DFT-PBEsol predicts that Al4Zr4TeSe3 (I4mm) has a cell volume V of 497.7 Å³, a number of atoms in the cell of 24 and a volume per atom of 20.74 Å³.
vdW-DF-C09 gives rhombohedral Ni3Zn3Ga (R-3m, no. 166) a unit cell volume (hexagonal axes, Z = 3) of 266.0 Å³.
DFT-r2SCAN gives monoclinic Ba2GaSn3 (Cm, no. 8) a unit cell volume (12 atoms) of 407.8 Å³.
r2SCAN+rVV10 predicts that orthorhombic TlCuHfTe3 (Cmcm, no. 63) has a cell volume of 665.3 Å³, a number of formula units Z of 4 and a volume per atom of 27.72 Å³.